First-principles data

NaNbS6 (Cc); DFT-r2SCAN (remark: signs depend on the cell's orientation); piezoelectric strain tensor component d11 -20.1 pC/N; piezoelectric strain tensor component d12 10.9 pC/N; piezoelectric strain tensor component d13 5.0 pC/N; piezoelectric strain tensor component d15 14.3 pC/N; piezoelectric strain tensor component d24 -4.1 pC/N; piezoelectric strain tensor component d26 -0.2 pC/N
Ag2SiSe3 (Cc); r2SCAN+rVV10 and r2SCAN (remark: signs depend on the cell's orientation); piezoelectric strain tensor component d31 -3.9 pC/N; piezoelectric strain tensor component d32 -0.6 pC/N; piezoelectric strain tensor component d33 3.9 pC/N; piezoelectric strain tensor component d35 11.6 pC/N
KBiP2S6 (P21); DFT-r2SCAN (remark: signs depend on the cell's orientation); piezoelectric strain tensor component d14 8.0 pC/N; piezoelectric strain tensor component d16 -44.0 pC/N; piezoelectric strain tensor component d21 -11.3 pC/N; piezoelectric strain tensor component d22 -77.4 pC/N; piezoelectric strain tensor component d23 35.1 pC/N; piezoelectric strain tensor component d25 -13.3 pC/N
monoclinic SrAl2O4; DFT-r2SCAN (remark: signs depend on the cell's orientation); piezoelectric strain tensor component d14 2.7 pC/N; piezoelectric strain tensor component d16 1.0 pC/N; piezoelectric strain tensor component d21 -3.8 pC/N; piezoelectric strain tensor component d22 8.5 pC/N; piezoelectric strain tensor component d23 0.0 pC/N; piezoelectric strain tensor component d25 3.2 pC/N
ordered Cd0.75Zn0.25Te (P-43m); r2SCAN+rVV10 and r2SCAN (remark: signs depend on the cell's orientation); piezoelectric strain tensor component d14 2.9 pC/N
BiPdSbO6 (P312); DFT-r2SCAN (remark: signs depend on the cell's orientation); piezoelectric strain tensor component d14 5.9 pC/N; piezoelectric strain tensor component d22 -5.1 pC/N
ZnMnWO6 (zinc manganese tungsten oxide) (P42nm); r2SCAN+U and HSE06 (remark: signs depend on the cell's orientation); piezoelectric strain tensor component d15 6.7 pC/N; piezoelectric strain tensor component d31 1.5 pC/N; piezoelectric strain tensor component d33 -0.2 pC/N
Ga2Se2S (Cc); DFT-r2SCAN (remark: signs depend on the cell's orientation); piezoelectric strain tensor component d31 -1.7 pC/N; piezoelectric strain tensor component d32 -5.1 pC/N; piezoelectric strain tensor component d33 3.7 pC/N; piezoelectric strain tensor component d35 -3.2 pC/N